Simulation summary

compound; symmetry; functional; volume of the conventional unit cell (hexagonal axes) [Å³]; number of formula units Z
AlVMo2O6; R3; r2SCAN+U; 318.6; 3